Task: estimate the r2SCAN+rVV10 result for Ba3ThSe7 (Imm2) (at 300 K).
Answer: lattice thermal conductivity 1.5 W/(m K), isotopically pure lattice thermal conductivity 1.5 W/(m K), lattice thermal conductivity in 100 nm grains 1.1 W/(m K), lattice thermal diffusivity 1.2 mm²/s, isochoric heat capacity 1.28 MJ/(m³ K) and heat capacity weighted anharmonic linewidth percent of frequency 1.8

Q: What does DFT-r2SCAN give for W4SiB (P4/mcc)?
A: The volume is 13 Å³/atom.

Task: estimate the DFT-r2SCAN result for VWRh6 (P4/mmm).
Answer: volume 14 Å³/atom

Task: estimate the DFT-r2SCAN result for LiCo2GaO4 (I-42m).
Answer: volume 11 Å³/atom